Simulation summary

zinc-blende SiSn by PBEsol => unit cell volume 215.6 Å³, number of atoms in the cell 8, volume per atom 26.95 Å³
orthorhombic Cr₃B₄ (space group #71) by PBE => unit cell volume 111.6 Å³, number of formula units Z 2
CsCl-type FeAl by PBEsol => unit cell volume (2 atoms) 23.06 Å³
tetragonal Mg₄ZnO₅ (space group #87) by r2SCAN => unit cell volume 187.6 Å³, number of formula units Z 2